Crystal	Space group	Case	Method	Density of electronic states g(E) within roughly 0.4 eV on either side of the Fermi level [states/eV per atom]	Total energy per atom referenced to zero strain [meV atom⁻¹]	avg. in-plane stress (+ = tension) [GPa]
TiNb15	Pm-3m	+0.8% biaxial strain in the (110) plane	hybrid DFT (HSE06)	1.206	0.850	0.914